rhombohedral Mg3As2Te2Se4 [R-3m], temperature: 600, bands: hse06, carriers: electrons, doping: 19 / strained cells' levels (r2SCAN, without spin-orbit coupling) / electrons' deformation potential 2.6 eV
monoclinic Se8S [C2] / strained cells' levels (r2SCAN, without spin-orbit coupling) / electrons' deformation potential 4.0 eV
defect chalcopyrite ZnIn2Te4 / strained cells' levels (r2SCAN, without spin-orbit coupling) / electrons' deformation potential 4.0 eV
rhombohedral Zn2Sn3Te5 [R3m], temperature: 600, bands: hse06, carriers: electrons, doping: 19 / strained cells' levels (r2SCAN, without spin-orbit coupling) / electrons' deformation potential 3.5 eV
ZnTe [F-43m] / strained cells' levels (r2SCAN, without spin-orbit coupling) / electrons' deformation potential 7.5 eV